When Ba₂MnScTe₅ in Cmc2₁ is calculated with r2SCAN+rVV10, the DOS(EF) is 0.27 per eV per atom.
When La₄OPb₂ in I4/mmm is calculated with DFT (r2SCAN), the rigidity modulus is 29 GPa and the Young's modulus of elasticity is 75 GPa.
When CFe₂Zn₂ in P3̄m1 (double counting: fixed, bands: r2scan, kelvin: 600) is calculated with r2SCAN+DMFT at 600 K with a fixed double counting, paramagnetic, the calculated paramagnetic-phase band gap from dynamical mean-field theory is 0.0 eV, the maximum persistent local magnetic moment along one axis in the paramagnetic state (DMFT) is 0.88 μ_B and the maximum instantaneous local moment along a single axis (DMFT) is 1.88 μ_B.
When HgZn3S4 in P3m1 is calculated with evGW0@r2SCAN, the calculated electronic band gap is 2.04 eV.
We ran strained cells' levels (r2SCAN, without spin-orbit coupling) on AuCdCuSiTe₄ in Pc and found that its electron DP constant is 6.5 eV.
We ran r2SCAN with HSE06 band edges on substitutional sulfur on the nitrogen site in Mg₂N₂Sr in P3̄m1 (growth conditions giving the lowest defect formation energy) and found that its defect formation energy of the +1 charge state for EF at the valence band edge is 0.31 eV and its defect formation energy of the 0 charge state for EF at the valence band edge is 3.21 eV.
We ran DFT (r2SCAN) on Mg₃SeTe₃Zn in Cm and found that its formation energy is -1.00 eV per atom.
We ran r2SCAN+rVV10 on glassy GeSbTe (atomic ratio Ge:Sb:Te = 34:15:51) (remark: a learned potential made the glass) and found that its mass density (ρ) is 5.65 g/cm^3.
We ran r2SCAN+rVV10 on Ca2AgPaS5 in Cmc21 and found that its energy above the convex hull is 58 meV per atom, its cohesive energy Ec is 5.08 eV per atom, its calculated density is 4.28 g/cm^3 and its formation energy with SOC is -1.771 eV per atom.
We ran DFT (r2SCAN) on Rh2Ge in Pnma and found that its bulk modulus K is 222 GPa.
We ran r2SCAN+rVV10 on Rb3Na2TlBi2 in P3m1 and found that its me* (DOS) is 3.0 mₑ, its Nc at 300 K is 1.3e+20 cm⁻³, its energy offset of the second conduction band from the first is 0.50 eV, its hole eff. mass is 0.98 mₑ, its valence-band density-of-states effective mass is 1.6 mₑ and its valence-band effective DOS at 300 K is 4.9e+19 cm⁻³.
When Al₄GaPt in P4/mmm (using the PtAl₄Si cell parameters) is calculated with DFT-PBEsol, the electronic density of states near the Fermi level (within about 0.2 eV) is 0.277 states/eV per atom.
When Sb₈Te₉ in R3̄m is calculated with r2SCAN+D4, the net spin moment is 0.00 μ_B/atom.
We ran DFT (r2SCAN) on Mg4Nb2O9 in P-3c1 and found that its energy above the convex hull is 0.0 meV per atom, its cohesive energy Ec is 6.02 eV per atom and its calculated density is 4.39 g/cm^3.
We ran DFT (r2SCAN) on YIrSi in Pnma and found that its lattice vibrational free energy at 50 K is 35 meV per atom, its lattice vibrational free energy at 100 K is 32 meV per atom, its lattice vibrational free energy at 200 K is 14 meV per atom, its lattice vibrational free energy at 298 K is -14 meV per atom, its lattice vibrational free energy at 600 K is -141 meV per atom and its lattice vibrational free energy at 1000 K is -369 meV per atom.
We ran DFT (r2SCAN) on AgLiNd₄O₈ in Cmmm and found that its hole eff. mass (c direction) is 1.8 mₑ, its hole effective mass along the a axis is 1.8 mₑ and its b-axis hole effective mass is 4.0 mₑ.